Calculated properties

| compound | space group | system | method | remark | result |
|---|---|---|---|---|---|
| triclinic C$_{17}$H$_{13}$AgClN$_3$S | P$\bar{1}$ | - | r²SCAN+rVV10 | - | E above hull 247 meV/atom; E$_{coh}$ 5.09 eV atom⁻¹; density 1.92 g cm⁻³ |
| orthorhombic Al$_4$CO$_2$S$_2$ | Cmc2$_1$ | - | MACE-MPA-0+D3(BJ) (machine-learned potential) | doubtful: the cell and its end members may not have kept one structure | formation energy referenced to the Cmc21 phases of Al$_4$CO$_4$ and Al$_4$CS$_4$ 80.65 meV/atom |
| AsRbS3Tl | C2/m | - | r²SCAN+rVV10 | - | main component V$_{zz}$ of the EFG tensor at Rb 0.77 ×10²¹ V/m²; electric field gradient asymmetry η at the rubidium nucleus 0.74; Rb quadrupolar coupling constant C$_Q$ (absolute value) 2.48 MHz; highest nuclear quadrupole resonance frequency of rubidium 1.35 MHz; main component V$_{zz}$ of the EFG tensor at Tl 13.4 ×10²¹ V/m²; electric field gradient asymmetry η at the thallium nucleus 0.82 |
| rhombohedral KErS$_2$ (potassium erbium sulfide) | R$\bar{3}$m | - | r²SCAN+rVV10 and r²SCAN | - | Fröhlich coupling constant α for electrons 1.90; e⁻ polaron binding energy 71 meV; electron polaron effective mass 0.80 m_0; Fröhlich coupling constant α for holes 2.20; hole-polaron binding energy E$_b$ 82 meV; hole-polaron mass m$_{pol}$ 1.3 m_0 |
| orthorhombic Ge$_2$Ir$_4$Si$_2$Zr$_3$ | Immm | - | r2SCAN meta-GGA | - | Re(ε) at 633 nm 7.5; imaginary part of the relative permittivity at 633 nm 19 |
| monoclinic Na$_3$BiZn$_2$O$_6$ (sodium bismuth zinc oxide) | C2/m | - | r2SCAN meta-GGA | - | density 6.04 g cm⁻³; decomposition energy ΔE$_d$ (compound minus competing phases) 2 meV/atom; E$_{coh}$ 3.69 eV atom⁻¹ |
| cubic Cs$_2$NaWF$_6$ (cesium sodium tungsten fluoride) | Fm$\bar{3}$m | - | r²SCAN-L | - | density of electronic states g(E) within roughly 0.2 eV on either side of the Fermi level 1.634 states/eV per atom |
| monoclinic Na$_3$PaSn$_2$Se$_6$ (sodium protactinium tin selenide) | C2/m | 119Sn Mössbauer effect | r²SCAN+rVV10 | - | isomeric shift of Sn referred to CaSnO$_3$ or SnO$_2$ 3.86 mm/s; tin quadrupole splitting Δ 0.04 mm/s; main component V$_{zz}$ of the EFG tensor at Sn -0.51 ×10²¹ V/m²; electric field gradient asymmetry η at the tin nucleus 0.56 |
| LuO3 | Cmcm | - | r2SCAN meta-GGA | - | lowest optical phonon frequency at Γ (imaginary shown as negative) -285.7 cm-1 |
| trigonal F$_2$O$_6$P$_2$Ti | P$\bar{3}$m1 | - | r²SCAN+rVV10 | - | conduction-band effective mass 1.70 m_0 |
| monoclinic H$_3$RbSi | P2$_1$/m | - | r2SCAN meta-GGA | - | enthalpy of formation -0.19 eV atom⁻¹ |
| BaAl2P2 | P21/c | - | r2SCAN meta-GGA | - | ratio of bulk modulus to shear modulus 1.56; longitudinal speed of sound 5.14 km s⁻¹; transverse wave speed c$_T$ 3.02 km s⁻¹; mean sound speed 3.35 km s⁻¹; T$_{Debye}$ 344 K; κ$_{ph}$,min 0.74 W m⁻¹ K⁻¹ |
| SnP$_2$S$_6$ (2L) | - | - | r²SCAN+rVV10 | this method failed a lab check: work of separation | work of adhesion (W$_{ad}$) 0.242 J m-2 |
| orthorhombic ordered SnTe$_{0.75}$S$_{0.25}$ | Pmn2$_1$ | - | r²SCAN + SOC | - | spin splitting of the valence band 0.00 meV; SOC-induced conduction-band spin splitting 73 meV |
| monoclinic Nb$_2$O$_3$ (niobium oxide) | C2/c | electrons in the conduction band | r²SCAN + SOC | The undoped crystal's own electrons and holes change the coefficient by 10 μV/K or more up to 10²¹ per cm³ at 300 K, up to 10²¹ at 600 K and up to 10²¹ at 900 K, and the second set's often at heavier doping and lower temperature too. Those values, of which some even have their sign reversed, hang on the overlap, and on giving electrons and holes the same relaxation time. r2SCAN can close a real gap. HSE06 gives these bands no gap | absolute Seebeck coefficient S(T = 300 K) at doping level N = 1e+18 cm⁻³ 2 μV K⁻¹; absolute Seebeck coefficient S(T = 300 K) at doping level N = 1e+19 cm⁻³ 2 μV K⁻¹; absolute Seebeck coefficient S(T = 300 K) at doping level N = 1e+20 cm⁻³ 2 μV K⁻¹; absolute Seebeck coefficient S(T = 300 K) at doping level N = 1e+21 cm⁻³ 2 μV K⁻¹ |
| trigonal Ca$_2$MgO$_3$ (calcium magnesium oxide) | P$\bar{3}$m1 | valence-band holes | r²SCAN + SOC | - | maximum power factor divided by relaxation time at 300 K 12 ×10¹⁰ W/(m K² s); maximum power factor divided by relaxation time at 600 K 32 ×10¹⁰ W/(m K² s); maximum power factor divided by relaxation time at 900 K 49 ×10¹⁰ W/(m K² s) |